tetragonal TaZnGa2 (space group I-4m2) | r²SCAN | unit cell volume: 123.7 Å³ | number of formula units Z: 2
PbSn2Se3 (space group P-3m1) | PBEsol | unit cell volume (Z = 1): 161.2 Å³
Ni2CuAgN (space group P4/mmm) | r²SCAN | unit cell volume (5 atoms): 55.75 Å³
CdGa4Sb4S (space group I-4) | r²SCAN | unit cell volume: 562.2 Å³ | number of formula units Z: 2 | volume per atom: 28.11 Å³